Simulation summary

When NH4AlI4 [I4_1/a] is calculated with r2SCAN+rVV10, the number of 5p electrons per iodine atom in filled states is 5.4 and the VBM-referenced center of mass of the occupied I 5p partial DOS is -1.37 eV.

When RbK2Cu2F7 [I4/mmm] is calculated with r2SCAN+U, the number of 2p electrons per fluorine atom in filled states is 5.8 and the VBM-referenced center of mass of the occupied F 2p partial DOS is -3.22 eV.

We ran DFT-r2SCAN on MgFe4As12 [Im-3] and found that its number of 3d electrons per iron atom in filled states is 6.9, its DOS-weighted average of E − E_F over occupied Fe 3d states is -1.82 eV, its number of 4s electrons per arsenic atom in filled states is 1.7, its DOS-weighted average of E − E_F over occupied As 4s states is -10.90 eV, its number of 4p electrons per arsenic atom in filled states is 3.4 and its DOS-weighted average of E − E_F over occupied As 4p states is -3.47 eV.

We ran r2SCAN+rVV10 on C6H4CdNO5P [P2_1/c] and found that its number of 2p electrons per carbon atom in filled states is 2.6, its VBM-referenced center of mass of the occupied C 2p partial DOS is -5.09 eV, its number of 3p electrons per phosphorus atom in filled states is 1.3, its VBM-referenced center of mass of the occupied P 3p partial DOS is -5.10 eV, its number of 2p electrons per oxygen atom in filled states is 4.9 and its VBM-referenced center of mass of the occupied O 2p partial DOS is -3.16 eV.

When Li2CoGaF8 [Cmmm] is calculated with r2SCAN+U, the number of 3d electrons per cobalt atom in filled states is 6.6, the VBM-referenced center of mass of the occupied Co 3d partial DOS is -4.17 eV, the number of 4s electrons per gallium atom in filled states is 0.4, the VBM-referenced center of mass of the occupied Ga 4s partial DOS is -5.24 eV, the number of 4p electrons per gallium atom in filled states is 0.5 and the VBM-referenced center of mass of the occupied Ga 4p partial DOS is -3.26 eV.

We ran r2SCAN+rVV10 on RhVTe4 [Cm] and found that its number of 5p electrons per tellurium atom in filled states is 4.2 and its DOS-weighted average of E − E_F over occupied Te 5p states is -3.04 eV.

We ran DFT-r2SCAN on Er4Si2O7S3 [I41/amd] and found that its number of 3p electrons per sulfur atom in filled states is 4.8 and its VBM-referenced center of mass of the occupied S 3p partial DOS is -1.74 eV.

When TaVSn [Cmcm] is calculated with DFT-r2SCAN, the number of 5d electrons per tantalum atom in filled states is 4.2, the DOS-weighted average of E − E_F over occupied Ta 5d states is -2.25 eV, the number of 3d electrons per vanadium atom in filled states is 4.0, the DOS-weighted average of E − E_F over occupied V 3d states is -1.75 eV, the number of 5s electrons per tin atom in filled states is 1.3 and the DOS-weighted average of E − E_F over occupied Sn 5s states is -8.56 eV.

When LaRhAuGe2 [P4/nmm] is calculated with DFT-r2SCAN, the number of 5d electrons per gold atom in filled states is 9.6, the DOS-weighted average of E − E_F over occupied Au 5d states is -4.85 eV, the number of 4s electrons per germanium atom in filled states is 1.4, the DOS-weighted average of E − E_F over occupied Ge 4s states is -8.87 eV, the number of 4p electrons per germanium atom in filled states is 2.8 and the DOS-weighted average of E − E_F over occupied Ge 4p states is -3.13 eV.

We ran DFT-r2SCAN on AgScGeS3 [Cmcm] and found that its number of 3p electrons per sulfur atom in filled states is 4.7 and its VBM-referenced center of mass of the occupied S 3p partial DOS is -2.69 eV.

We ran DFT-r2SCAN on Mg2Co5GeB2 [P4/mbm] and found that its number of 2p electrons per boron atom in filled states is 2.8 and its DOS-weighted average of E − E_F over occupied B 2p states is -4.34 eV.

We ran r2SCAN+U on AgNiTc2O8 [C2/m] and found that its number of 2p electrons per oxygen atom in filled states is 4.8 and its DOS-weighted average of E − E_F over occupied O 2p states is -5.46 eV.

We ran r2SCAN+rVV10 on C7H5ON [P-1] and found that its number of 2p electrons per carbon atom in filled states is 2.7, its VBM-referenced center of mass of the occupied C 2p partial DOS is -4.81 eV, its number of 1s electrons per hydrogen atom in filled states is 0.6, its VBM-referenced center of mass of the occupied H 1s partial DOS is -6.06 eV, its number of 2p electrons per oxygen atom in filled states is 4.7 and its VBM-referenced center of mass of the occupied O 2p partial DOS is -4.59 eV.

We ran r2SCAN+rVV10 on ordered InGa0.5Al0.5Se3 [C2/c] and found that its number of 5s electrons per indium atom in filled states is 1.0, its VBM-referenced center of mass of the occupied In 5s partial DOS is -5.69 eV, its number of 5p electrons per indium atom in filled states is 1.6, its number of 4s electrons per gallium atom in filled states is 1.0, its VBM-referenced center of mass of the occupied Ga 4s partial DOS is -7.11 eV and its number of 4p electrons per gallium atom in filled states is 1.7.

When Rb2CaCe2Se6 [C2/m] is calculated with r2SCAN+rVV10, the number of 4p electrons per rubidium atom in filled states is 6.0, the VBM-referenced center of mass of the occupied Rb 4p partial DOS is -10.03 eV, the number of 5d electrons per cerium atom in filled states is 2.1, the number of 4f electrons per cerium atom in filled states is 1.0, the VBM-referenced center of mass of the occupied Ce 4f partial DOS is -0.39 eV and the number of 4p electrons per selenium atom in filled states is 4.7.

We ran r2SCAN+rVV10 on C11H12N4O8Zn2 [P-1] and found that its number of 3d electrons per zinc atom in filled states is 9.9, its VBM-referenced center of mass of the occupied Zn 3d partial DOS is -4.78 eV, its number of 2p electrons per carbon atom in filled states is 2.4, its VBM-referenced center of mass of the occupied C 2p partial DOS is -5.76 eV, its number of 2p electrons per oxygen atom in filled states is 4.8 and its VBM-referenced center of mass of the occupied O 2p partial DOS is -3.94 eV.

We ran DFT-r2SCAN on Y3Nb3Ru10B4 [Amm2] and found that its number of 2p electrons per boron atom in filled states is 2.4 and its DOS-weighted average of E − E_F over occupied B 2p states is -3.81 eV.

We ran DFT-r2SCAN on AgSbSe2F6 [C2/c] and found that its number of 4p electrons per selenium atom in filled states is 3.9, its VBM-referenced center of mass of the occupied Se 4p partial DOS is -2.79 eV, its number of 2p electrons per fluorine atom in filled states is 5.6 and its VBM-referenced center of mass of the occupied F 2p partial DOS is -5.06 eV.

We ran DFT-r2SCAN on RaAg6Se4 [I4/mmm] and found that its number of 4d electrons per silver atom in filled states is 9.9, its DOS-weighted average of E − E_F over occupied Ag 4d states is -3.97 eV, its number of 4p electrons per selenium atom in filled states is 5.0 and its DOS-weighted average of E − E_F over occupied Se 4p states is -3.09 eV.

We ran DFT-r2SCAN on Nb4CS5 [C2/m] and found that its number of 4d electrons per niobium atom in filled states is 4.0, its number of 2p electrons per carbon atom in filled states is 3.2, its DOS-weighted average of E − E_F over occupied C 2p states is -5.25 eV, its number of 3p electrons per sulfur atom in filled states is 4.5 and its DOS-weighted average of E − E_F over occupied S 3p states is -4.08 eV.

We ran DFT-r2SCAN on CdPdF4 [I4/mcm] and found that its number of 4d electrons per cadmium atom in filled states is 10, its VBM-referenced center of mass of the occupied Cd 4d partial DOS is -7.30 eV, its number of 4d electrons per palladium atom in filled states is 8.4, its VBM-referenced center of mass of the occupied Pd 4d partial DOS is -1.38 eV, its number of 2p electrons per fluorine atom in filled states is 5.7 and its VBM-referenced center of mass of the occupied F 2p partial DOS is -4.68 eV.

When RbSb2Br7 [P-1] is calculated with r2SCAN+rVV10, the number of 4p electrons per rubidium atom in filled states is 6.0, the VBM-referenced center of mass of the occupied Rb 4p partial DOS is -9.74 eV, the number of 5s electrons per antimony atom in filled states is 1.9, the VBM-referenced center of mass of the occupied Sb 5s partial DOS is -7.49 eV, the number of 5p electrons per antimony atom in filled states is 2.2 and the number of 4p electrons per bromine atom in filled states is 5.4.

We ran DFT-r2SCAN on BaMg2PtGe [I4mm] and found that its number of 5p electrons per barium atom in filled states is 6.0, its DOS-weighted average of E − E_F over occupied Ba 5p states is -13.51 eV, its number of 5d electrons per platinum atom in filled states is 9.5, its DOS-weighted average of E − E_F over occupied Pt 5d states is -2.93 eV, its number of 4s electrons per germanium atom in filled states is 1.7 and its DOS-weighted average of E − E_F over occupied Ge 4s states is -8.12 eV.

We ran DFT-r2SCAN on TbSnGe [Cmcm] and found that its number of 4s electrons per germanium atom in filled states is 1.4, its DOS-weighted average of E − E_F over occupied Ge 4s states is -8.29 eV, its number of 4p electrons per germanium atom in filled states is 2.8 and its DOS-weighted average of E − E_F over occupied Ge 4p states is -2.56 eV.

When ScZrCo [Cm] is calculated with DFT-r2SCAN, the number of 3d electrons per scandium atom in filled states is 1.8, the DOS-weighted average of E − E_F over occupied Sc 3d states is -1.63 eV, the number of 4d electrons per zirconium atom in filled states is 3.2, the DOS-weighted average of E − E_F over occupied Zr 4d states is -1.79 eV, the number of 3d electrons per cobalt atom in filled states is 7.9 and the DOS-weighted average of E − E_F over occupied Co 3d states is -2.08 eV.

We ran DFT-r2SCAN on Ag5Zn6Ga [Immm] and found that its number of 4d electrons per silver atom in filled states is 9.8, its DOS-weighted average of E − E_F over occupied Ag 4d states is -5.53 eV, its number of 3d electrons per zinc atom in filled states is 10, its DOS-weighted average of E − E_F over occupied Zn 3d states is -7.96 eV, its number of 4s electrons per gallium atom in filled states is 1.6 and its DOS-weighted average of E − E_F over occupied Ga 4s states is -6.61 eV.

When C2H8ClN5O [P-1] is calculated with r2SCAN+rVV10, the number of 2p electrons per carbon atom in filled states is 2.2, the VBM-referenced center of mass of the occupied C 2p partial DOS is -6.36 eV, the number of 1s electrons per hydrogen atom in filled states is 0.5, the VBM-referenced center of mass of the occupied H 1s partial DOS is -7.48 eV, the number of 2p electrons per oxygen atom in filled states is 5.0 and the VBM-referenced center of mass of the occupied O 2p partial DOS is -4.11 eV.

When C10H12IN3 [P-1] is calculated with r2SCAN+rVV10, the number of 2p electrons per carbon atom in filled states is 2.8, the VBM-referenced center of mass of the occupied C 2p partial DOS is -5.41 eV, the number of 1s electrons per hydrogen atom in filled states is 0.7, the VBM-referenced center of mass of the occupied H 1s partial DOS is -6.07 eV, the number of 2p electrons per nitrogen atom in filled states is 2.4 and the VBM-referenced center of mass of the occupied N 2p partial DOS is -5.98 eV.

We ran r2SCAN+rVV10 on Rb2LiGdBr6 [Fm-3m] and found that its number of 4p electrons per rubidium atom in filled states is 6.0, its VBM-referenced center of mass of the occupied Rb 4p partial DOS is -9.46 eV, its number of 5d electrons per gadolinium atom in filled states is 1.8, its number of 4f electrons per gadolinium atom in filled states is 7.1, its VBM-referenced center of mass of the occupied Gd 4f partial DOS is -3.63 eV and its number of 4p electrons per bromine atom in filled states is 5.6.

When YZr2N3 [P-3m1] is calculated with DFT-r2SCAN, the number of 4d electrons per yttrium atom in filled states is 1.6, the DOS-weighted average of E − E_F over occupied Y 4d states is -4.03 eV, the number of 4d electrons per zirconium atom in filled states is 2.4, the DOS-weighted average of E − E_F over occupied Zr 4d states is -4.21 eV, the number of 2p electrons per nitrogen atom in filled states is 4.1 and the DOS-weighted average of E − E_F over occupied N 2p states is -4.74 eV.

When ZrTiMoRh [P4mm] is calculated with DFT-r2SCAN, the number of 4d electrons per zirconium atom in filled states is 3.0, the DOS-weighted average of E − E_F over occupied Zr 4d states is -2.22 eV, the number of 3d electrons per titanium atom in filled states is 2.7, the DOS-weighted average of E − E_F over occupied Ti 3d states is -1.78 eV, the number of 4d electrons per molybdenum atom in filled states is 5.4 and the DOS-weighted average of E − E_F over occupied Mo 4d states is -1.67 eV.

We ran r2SCAN+rVV10 on RbLi2InCl6 [R-3] and found that its number of 4p electrons per rubidium atom in filled states is 6.0, its VBM-referenced center of mass of the occupied Rb 4p partial DOS is -8.38 eV, its number of 5s electrons per indium atom in filled states is 0.8, its VBM-referenced center of mass of the occupied In 5s partial DOS is -5.56 eV, its number of 5p electrons per indium atom in filled states is 1.4 and its number of 3p electrons per chlorine atom in filled states is 5.6.